PET-OMat-S (machine-learned potential) gives TaGeSi [No. 107] a unit cell volume of 93.60 Å³ and a number of formula units Z of 2.
GGA-PBEsol predicts that BaB6 [Pm-3m] has a volume of the conventional unit cell of 76.31 Å³ and a number of atoms in the cell of 7.
revPBE gives Mg₆S₅Te [No. 156] a unit-cell volume of 309.2 Å³, a number of atoms in the cell of 12 and a volume per atom of 25.77 Å³.
HSE06 predicts that CdZn₃O₄ [No. 115] has a cell volume of 206.6 Å³, a number of formula units Z of 2 and a volume per atom of 12.91 Å³.
EAM (force field) predicts that bcc Au has a cell volume V of 34.51 Å³, a number of atoms in the cell of 2 and a volume per atom of 17.25 Å³.
GGA-PBE gives Ga₂InAs₂Sb [No. 8] a volume of the conventional unit cell of 332.0 Å³ and a number of atoms in the cell of 12.
r²SCAN gives ilmenite-type CuVO3 [R-3] a cell volume V (hexagonal axes) of 295.8 Å³ and a number of formula units Z of 6.
SevenNet-0 (machine-learned potential) predicts that L12 ScPd3 [Pm-3m] has a unit cell volume of 64.70 Å³ and a number of atoms in the cell of 4.
HSE12 gives Mg₂ScPd₂ [No. 12] a unit cell volume of 176.8 Å³, a number of formula units Z of 2 and a volume per atom of 17.68 Å³.
PBE+U gives In₂MnO₅ [No. 36] a cell volume V of 431.4 Å³ and a number of formula units Z of 4.
PET-OMat-S (machine-learned potential) gives UIrGe₂ [No. 71] a unit-cell volume of 611.8 Å³ and a number of atoms in the cell of 32.
r²SCAN predicts that BaTeO₃ [No. 76] has a unit-cell volume (Z = 4) of 376.4 Å³.
r²SCAN predicts that NaCl-type UBi has a unit cell volume (8 atoms) of 276.3 Å³.
GGA-PBEsol gives GaTlBi2 [Ama2] a unit-cell volume (32 atoms) of 1139 Å³.
SevenNet-0 (machine-learned potential) predicts that Mg2ZrGeO6 [R3] has a unit cell volume (hexagonal axes) of 330.4 Å³ and a number of atoms in the cell of 30.
SevenNet-l3i5 (machine-learned potential) predicts that Li₂PdSb [No. 216] has a unit cell volume (16 atoms) of 260.6 Å³.
SevenNet-0 (machine-learned potential) gives YGaN₂ [No. 12] a cell volume V of 296.7 Å³ and a number of atoms in the cell of 24.
r²SCAN predicts that Ag₃Au₄ [No. 71] has a volume of the unit cell (Z = 2) of 243.6 Å³.
SCAN+rVV10 predicts that GaInN₂ [No. 164] has a unit-cell volume of 103.9 Å³ and a number of formula units Z of 2.
PW91 gives CoFe [No. 166] a conventional cell volume (hexagonal axes, 6 atoms) of 68.67 Å³ and a volume per atom of 11.44 Å³.
GGA-PBEsol predicts that Ag₂ZnSiS₂Te₂ [No. 8] has a volume of the conventional unit cell of 771.3 Å³, a number of formula units Z of 4 and a volume per atom of 24.10 Å³.
r2SCAN+rVV10 gives CsLiCu2Cl4 [I222] a unit cell volume of 425.4 Å³, a number of atoms in the cell of 16 and a volume per atom of 26.59 Å³.
PBE+D3(BJ) predicts that TiSnS₃Se [No. 156] has a cell volume V of 127.4 Å³ and a number of formula units Z of 1.
HSE06 gives Ba₂Ca₂SbBiSe [No. 107] a volume of the conventional unit cell (Z = 2) of 528.3 Å³.
r²SCAN predicts that SrIn₂GeO₆ [No. 43] has a unit cell volume of 4336 Å³, a number of formula units Z of 32 and a volume per atom of 13.55 Å³.
r²SCAN gives Li₂AlRhO₄ [No. 10] a volume of the unit cell (Z = 1) of 69.86 Å³ and a volume per atom of 8.732 Å³.
rev-vdW-DF2 gives BaPb2O3 [Cm] a cell volume (12 atoms) of 235.1 Å³.
MACE-MPA-0 (machine-learned potential) predicts that Pb₂HfTiO₆ [No. 160] has a conventional cell volume (hexagonal axes) of 411.9 Å³ and a number of formula units Z of 3.
MACE-MPA-0 (machine-learned potential) gives MgCa₂Zn₂O₅ [No. 160] a unit-cell volume (hexagonal axes, Z = 3) of 440.4 Å³ and a volume per atom of 14.68 Å³.
r²SCAN gives NaCaCoH₆ [No. 216] a cell volume of 334.7 Å³, a number of formula units Z of 4 and a volume per atom of 9.297 Å³.
mBEEF predicts that NdPt₂Si₂ [No. 139] has a unit-cell volume (10 atoms) of 173.4 Å³.
GGA-PBEsol gives GeSi4 [I-4m2] a cell volume V of 410.3 Å³ and a number of formula units Z of 4.